First-principles data

With SevenNet-0 (machine-learned potential), we obtain for ZnY2SiN4 (I-42m) (using the ZnY2GeN4 cell parameters) a second-order elastic constant C44 of 47.06 GPa, a νH of 0.357, a longitudinal acoustic velocity (polycrystalline average) of 5.979 km s⁻¹, a shear sound speed (polycrystalline) of 2.822 km s⁻¹ and a Debye temperature derived from elastic moduli of 381.1 K.

Calculations on Co4Zn (I4/m) with PET-OMat-S (machine-learned potential) yield a second-order elastic constant C44 of 109.7 GPa, a νH of 0.327, a longitudinal acoustic velocity (polycrystalline average) of 5.449 km s⁻¹, a shear sound speed (polycrystalline) of 2.765 km s⁻¹ and a Debye temperature derived from elastic moduli of 410.6 K.